Simulation summary

At the r²SCAN+rVV10 level, the (110) Hg3TeS2 surface [Cc, No. 9] (Hg-terminated, with S and Hg beneath and, on the other side, Te-terminated, with Hg and Te beneath) shows a mean specific surface energy of 0.39 J m⁻² and an average isotropic surface stress (positive = tensile) of 0.2 N/m.
At the r2SCAN level, Zr2IrZn16 [R3m] shows a maximum ρλ over the transport axes of 39.0 ×10⁻¹⁶ Ω m².
According to r2SCAN, the 237Np Mössbauer spectrum of CdNpF6 [Fm-3m, No. 225] has a δIS (Np, rel. to NpAl2) of -5 mm/s and a Np quadrupole coupling constant of 0.00 mm/s.
At the optB88-vdW level, Hg3SbS4 [P-43m, No. 215] shows a minimum optical phonon frequency ω_min at the Γ point (imaginary modes negative) of 19.50 cm^-1.
At the GFN1-xTB (tight binding) level, Ga3AlP4 [R3m, No. 160] shows a volume of 22.2 Å3/atom.
According to r²SCAN+rVV10 with HSE06 band edges, Mg on Sr's site in SrMg2Sb2 [P-3m1] (in the growth that favours it most) has a midgap formation energy of 0.41 eV.
According to HSE06, AuInSe2 [P-421m] has a calculated monolayer band gap of 3.14 eV.
At the r2SCAN level, Y2Au3Al5 [Ibam] shows a mean Y Bader volume of 16.6 Å^3, a mean Au Bader volume of 34.1 Å^3 and a mean Al Bader volume of 11.7 Å^3.
According to r²SCAN+rVV10, TlLaTeSe [R3m, No. 160] has a shortest La–Se distance of 3.01 angstrom, a shortest La–Te distance of 3.24 angstrom and a shortest Tl–Te distance of 3.39 angstrom.
According to r2SCAN, Pb_Hf (3-fold site) in Sc2Hf3N4 [P-3m1, No. 164] (1 of 12 replaced) has a cell parameter a of 3.200 angstrom, a unit-cell parameter c of 13.11 angstrom, an avg. dopant–NN distance (3 neighbors) of 2.733 angstrom and a ΔV/V (per-atom volumes) of 1.138 %.
According to r2SCAN, ScMgAu2Al2 [P-3m1, No. 164] has an electronic density of states at the Fermi level N(EF) of 0.37 per eV per atom.
At the HSE06 level, Y2NiB4O10 [P21/c, No. 14] shows a maximum absolute local magnetic moment on Ni (atomic-sphere integration) of 1.69 μB.
At the r²SCAN+rVV10 level, Cd3In2Br8 [C2/m, No. 12] shows a valence-band separation Ev1 − Ev2 of 0.09 eV.
At the r²SCAN+rVV10 level, Fm-3m Au(111)/P-31m BaSb2O6(10-11) (remark: this method failed a lab check: work of separation) shows a W_sep of 0.74 J m⁻².
At the r²SCAN+rVV10 level, Ba2Au2SbAs [P-6m2, No. 187] shows a rigidity modulus of 32.2 GPa, an elastic modulus of 81.3 GPa, a Poisson's ratio ν of 0.26, a ρ_calc of 8.30 g/cc, a bulk modulus B of 53.8 GPa and a universal anisotropy index A^U of 0.25.
At the r²SCAN shifted to the HSE06 gap + SOC level, FrGeF5 [Imma, No. 74] shows an a-axis refractive index at 589 nm of 1.46, a refractive index at 589 nm for light polarized along b of 1.45 and a real part of the refractive index for E ∥ c at 589 nm of 1.45.
According to DD-RSH-CAM, Ta_Mo in MoTe2 [P-6m2, No. 187] (2h site at (1/3, 2/3, 0.32)) (remark: further charges may be stable) has an ε(−/0) − Ev of 0.30 eV and an Ec − ε(−/0) of 0.94 eV.
At the r²SCAN with HSE06 band edges level, Vac_C in orthorhombic MgB12C2 (Δμ at the growth limit of lowest defect ΔHf) (remark: further charges may be stable) shows a formation energy (charge +1, Fermi level at VBM) of 2.34 eV, a formation energy (charge 0, Fermi level at VBM) of 3.23 eV, a formation energy (charge -1, Fermi level at VBM) of 4.87 eV, a formation energy (charge -2, Fermi level at VBM) of 7.22 eV and a formation energy (charge -3, Fermi level at VBM) of 10.87 eV.
According to r2SCAN, HfNbSnS6 [R3, No. 146] has an electronic DOS in a window of about ±0.2 eV centered on the Fermi energy of 0.233 states/eV per atom.
At the r²SCAN + SOC level, conduction electrons in Ag2GeSiTe4 [Fmm2, No. 42] (remark: The undoped crystal's own electrons and holes change the coefficient by 10 μV/K or more up to 10¹⁸ per cm³ at 300 K, up to 10¹⁹ at 600 K and up to 10¹⁹ at 900 K, and the second set's often at heavier doping and lower temperature too. Those values hang on the gap, and on giving electrons and holes the same relaxation time. r2SCAN usually makes a gap too narrow. HSE06 gives these bands a gap of 0.41 eV) shows a highest power factor normalised by the relaxation time at 300 K with a Seebeck coefficient of magnitude no less than 100 microvolts per K of 2.1 ×10¹⁰ W/(m K² s) and a highest power factor normalised by the relaxation time at 600 K with a Seebeck coefficient of magnitude no less than 100 microvolts per K of 48 ×10¹⁰ W/(m K² s).
According to r2SCAN, VNiRhPd [I-4m2, No. 119] has an average V spin magnetic moment within the atomic sphere of 0.76 μB.
According to HSE06, the (100) Cd4ZnS5 surface [Imm2, No. 44] (film thickness 8.1 Å) has a surface ionisation energy of 6.63 eV.
According to HSE06, CsRbPdH2 [R3m, No. 160] has a calculated E_gap of 2.71 eV.
According to r²SCAN with HSE06 band edges, Se vacancy in β-Ga2Se3 [Cc] (site 4a at 0.13 0.41 0.36) has an unpaired electron number in the q = +2 state of 0.00, an unpaired electron number in the q = 0 state of 0.00, an unpaired electron number in the q = -1 state of 1 and an unpaired electron number in the q = -2 state of 0.00.